First-principles data

BBr3 (boron(III) bromide) [P63/m], at 8 GPa
functional: PET-OMat-S+D3(BJ) (machine-learned potential)
Hill-averaged shear modulus GH: 19.61 GPa
isotropic Young's modulus in the Voigt–Reuss–Hill (VRH) scheme: 51.75 GPa
elastic stiffness c11: 96.34 GPa
elastic stiffness c12: 29.57 GPa
elastic stiffness c13: 26.76 GPa
elastic stiffness c33: 74.94 GPa